First-principles data

[HSE06+D3] Re2Al (space group I4/mmm, No. 139): volume of the unit cell = 81.84 Å³, number of formula units Z = 2
[MS1] CsCl-type NpTe: volume of the unit cell = 50.75 Å³, number of atoms in the cell = 2
[PBE] Zr6RuTe2 (space group P-62m, No. 189): volume of the unit cell (9 atoms) = 195.8 Å³
[r²SCAN+SOC] Hf2W2CN2 (space group Imm2, No. 44): volume of the unit cell (Z = 2) = 170.1 Å³, volume per atom = 12.15 Å³
[PBEsol] SnNF (space group F-43m, No. 216) (remark: doubtful): volume of the unit cell = 142.9 Å³, number of formula units Z = 4
[PET-OMAD-S (machine-learned potential)] SnO2 (space group I-42d, No. 122): volume of the unit cell = 260.9 Å³, number of formula units Z = 4
[MACE-MPA-0 (a learned potential that was trained on PBE), at its own relaxed structure and not DFT's] VCl3 (space group R-3, No. 148): volume of the unit cell (hexagonal axes, 24 atoms) = 610.8 Å³
[r2SCAN] HgTe (space group F-43m): volume of the unit cell = 284.2 Å³, number of atoms in the cell = 8
[rev-vdW-DF2] Be2Zn3Se5 (space group R3m, No. 160): volume of the unit cell (hexagonal axes) = 622.5 Å³, number of formula units Z = 3
[r²SCAN+D3(BJ)] La6Sb3Se2S (space group C2/m, No. 12): volume of the unit cell (24 atoms) = 746.4 Å³
[PBEsol] CrAg3Se4 (space group P-43m, No. 215): volume of the unit cell (8 atoms) = 224.2 Å³
[PBEsol] TaVCN (space group P3m1, No. 156): volume of the unit cell (4 atoms) = 39.50 Å³
[PBE] GeZrO3 (space group Amm2): volume of the unit cell = 145.5 Å³, number of formula units Z = 2, volume per atom = 14.55 Å³
[r²SCAN+U] Rb3LiPu2O9 (space group P-3m1, No. 164): volume of the unit cell = 231.4 Å³, number of atoms in the cell = 15
[MACE-MPA-0 (machine-learned potential)] SnHgS2 (space group R-3m, No. 166): volume of the unit cell (hexagonal axes, 12 atoms) = 275.8 Å³
[PBEsol] Cu2GeSSe2 (space group Cmc21, No. 36): volume of the unit cell = 483.6 Å³, number of formula units Z = 4
[r²SCAN+rVV10] Pb2Bi2Te5 (space group P-3m1): volume of the unit cell (Z = 1) = 313.0 Å³, volume per atom = 34.78 Å³
[r2SCAN] Zr6O (space group P-31m): volume of the unit cell (7 atoms) = 143.3 Å³
[HSE06] Cs2AcLaSe4 (space group P2/m): volume of the unit cell (8 atoms) = 301.0 Å³
[r2SCAN] Ba3IrO5 (space group C2/c, No. 15): volume of the unit cell = 1826 Å³, number of formula units Z = 12, volume per atom = 16.91 Å³
[PET-OMat-S (machine-learned potential)] Pb2H3Br (space group P-3m1, No. 164): volume of the unit cell (Z = 1) = 108.0 Å³
[r2SCAN] Cs2K2Mg4Sb3As (space group I4mm): volume of the unit cell = 807.3 Å³, number of formula units Z = 2
[PET-MAD-S 1.6 (machine-learned potential)] CuScTe2 (space group I-42d, No. 122): volume of the unit cell = 485.4 Å³, number of formula units Z = 4
[r2SCAN] LaScNi2Sn2 (space group P-3m1, No. 164): volume of the unit cell (Z = 1) = 125.6 Å³, volume per atom = 20.94 Å³